First-principles data

With MACE-MPA-0 (machine-learned potential), we obtain for ordered HgSe0.6Te0.4 (space group R3m, rhombohedral) (lattice parameters set to Cd5Se3Te2 values) a lowest optical phonon at the zone centre (negative if imaginary) of 17.72 cm⁻¹.

With HSE06 hybrid DFT, we obtain for O vacancy in CsK2Ho(PO4)2 (space group P-3m1) (site 2d at 1/3 2/3 0.92) (remark: further charges may be stable; 4f levels left out) a transition level above valence band (+2/+1) of 1.57 eV, a transition level below conduction band (+2/+1) of 5.23 eV, a transition level above valence band (+1/0) of 2.50 eV and a transition level below conduction band (+1/0) of 4.31 eV.